Compound & Symmetry & Functional & Result \\
\hline
Nd2Ni12P7 & P-6 & r2SCAN meta-GGA & ε″ (interband, 3 eV) 10; ε″ (interband, 5 eV) 7.6 \\
IrPd₂Al₈ & C2/m, no. 12 & r2SCAN meta-GGA & ε″ (interband, 3 eV) 17; ε″ (interband, 5 eV) 7.7 \\
CuAl & Pnma, no. 62 & r2SCAN meta-GGA & ε″ (interband, 0.5 eV) 44; ε″ (interband, 0.75 eV) 29; ε″ (interband, 1 eV) 29; ε″ (interband, 1.25 eV) 29; ε″ (interband, 1.5 eV) 25; ε″ (interband, 2 eV) 27 \\
SrCaPd₂In₄ & Amm2, no. 38 & r2SCAN meta-GGA & ε″ (interband, 3 eV) 12; ε″ (interband, 5 eV) 4.1 \\
Zr₂CuP & Amm2, no. 38 & r2SCAN meta-GGA & ε″ (interband, 3 eV) 14; ε″ (interband, 5 eV) 9.3 \\
Ca₂Au₃InAl₄ & P4̄m2, no. 115 & r2SCAN meta-GGA & ε″ (interband, 3 eV) 9.7; ε″ (interband, 5 eV) 5.0 \\
Ca₃Mg₇Ag₂ & R3̄m, no. 166 & r2SCAN meta-GGA & ε″ (interband, 3 eV) 4.7; ε″ (interband, 5 eV) 2.7 \\
Sr₃Zn₂Si₄ & C2/m, no. 12 & r2SCAN meta-GGA & ε″ (interband, 0.5 eV) 15; ε″ (interband, 0.75 eV) 15; ε″ (interband, 1 eV) 17; ε″ (interband, 1.25 eV) 11; ε″ (interband, 1.5 eV) 8.9; ε″ (interband, 2 eV) 12 \\
BaAg₆In₁₂ & R3̄m, no. 166 & r2SCAN meta-GGA & ε″ (interband, 0.5 eV) 164; ε″ (interband, 0.75 eV) 116; ε″ (interband, 1 eV) 71; ε″ (interband, 1.25 eV) 45; ε″ (interband, 1.5 eV) 32; ε″ (interband, 2 eV) 15 \\
Ba2MgZn4Si3 & P-4m2 & r2SCAN meta-GGA & ε″ (interband, 3 eV) 18; ε″ (interband, 5 eV) 6.4 \\
AgGa₂ & P4/mmm, no. 123 & r2SCAN meta-GGA & ε″ (interband, 3 eV) 12; ε″ (interband, 5 eV) 5.0 \\
TiWGe & Pnma, no. 62 & r2SCAN meta-GGA & ε″ (interband, 0.5 eV) 69; ε″ (interband, 0.75 eV) 42; ε″ (interband, 1 eV) 33; ε″ (interband, 1.25 eV) 28; ε″ (interband, 1.5 eV) 23; ε″ (interband, 2 eV) 24 \\
Sr₄Mg₃ & I4/mmm, no. 139 & r2SCAN meta-GGA & ε″ (interband, 0.5 eV) 73; ε″ (interband, 0.75 eV) 38; ε″ (interband, 1 eV) 22; ε″ (interband, 1.25 eV) 21; ε″ (interband, 1.5 eV) 12; ε″ (interband, 2 eV) 7.7 \\
TaCo & P6₃/mmc, no. 194 & r2SCAN meta-GGA & ε″ (interband, 0.5 eV) 69; ε″ (interband, 0.75 eV) 59; ε″ (interband, 1 eV) 54; ε″ (interband, 1.25 eV) 47; ε″ (interband, 1.5 eV) 36; ε″ (interband, 2 eV) 27 \\
LaMg5Sn2 & Immm & r2SCAN meta-GGA & ε″ (interband, 0.5 eV) 56; ε″ (interband, 0.75 eV) 49; ε″ (interband, 1 eV) 37; ε″ (interband, 1.25 eV) 33; ε″ (interband, 1.5 eV) 26; ε″ (interband, 2 eV) 20 \\
pyrite-type palladium disulfide & - & r2SCAN meta-GGA & ε″ (interband, 0.5 eV) 26; ε″ (interband, 0.75 eV) 24; ε″ (interband, 1 eV) 17; ε″ (interband, 1.25 eV) 8.4; ε″ (interband, 1.5 eV) 3.7; ε″ (interband, 2 eV) 3.8 \\
Sr5Cu2In & I4/mcm & r2SCAN meta-GGA & ε″ (interband, 0.5 eV) 57; ε″ (interband, 0.75 eV) 35; ε″ (interband, 1 eV) 30; ε″ (interband, 1.25 eV) 22; ε″ (interband, 1.5 eV) 16; ε″ (interband, 2 eV) 11 \\
Ca₄Ag₂O & I4/mmm, no. 139 & r2SCAN meta-GGA & ε″ (interband, 0.5 eV) 32; ε″ (interband, 0.75 eV) 26; ε″ (interband, 1 eV) 29; ε″ (interband, 1.25 eV) 28; ε″ (interband, 1.5 eV) 14; ε″ (interband, 2 eV) 6.7 \\
PdInGa & Pnma & r2SCAN meta-GGA & ε″ (interband, 0.5 eV) 132; ε″ (interband, 0.75 eV) 78; ε″ (interband, 1 eV) 45; ε″ (interband, 1.25 eV) 30; ε″ (interband, 1.5 eV) 21; ε″ (interband, 2 eV) 16 \\
TaPd6Ga & P4/mmm & r2SCAN meta-GGA & ε″ (interband, 3 eV) 20; ε″ (interband, 5 eV) 7.3 \\
YPt₂GaGe & P4/nmm, no. 129 & r2SCAN meta-GGA & ε″ (interband, 3 eV) 8.8; ε″ (interband, 5 eV) 7.8 \\
CaScSn & P4/nmm, no. 129 & r2SCAN meta-GGA & ε″ (interband, 0.5 eV) 8.0; ε″ (interband, 0.75 eV) 8.5; ε″ (interband, 1 eV) 12; ε″ (interband, 1.25 eV) 7.7; ε″ (interband, 1.5 eV) 12; ε″ (interband, 2 eV) 15 \\
YMg₆Ni₆ & Immm, no. 71 & r2SCAN meta-GGA & ε″ (interband, 0.5 eV) 86; ε″ (interband, 0.75 eV) 48; ε″ (interband, 1 eV) 35; ε″ (interband, 1.25 eV) 29; ε″ (interband, 1.5 eV) 27; ε″ (interband, 2 eV) 14 \\
ScInSn₂ & P4/mmm, no. 123 & r2SCAN meta-GGA & ε″ (interband, 0.5 eV) 101; ε″ (interband, 0.75 eV) 99; ε″ (interband, 1 eV) 53; ε″ (interband, 1.25 eV) 35; ε″ (interband, 1.5 eV) 27; ε″ (interband, 2 eV) 17 \\